Compound  Space group  Case  Method  Result
Pd2 S6 Sn1  #12  -  r²SCAN+D3(BJ)  50th-percentile optical transition energy 2.406 eV
2H delafossite AgAlO2  -  +2.4% (11-20) biaxial strain, out-of-plane dimension fixed  r²SCAN  50th-percentile optical transition energy 5.054 eV; strain-induced change in total energy 17.05 meV/atom; avg. in-plane stress (+ = tension) 10.02 GPa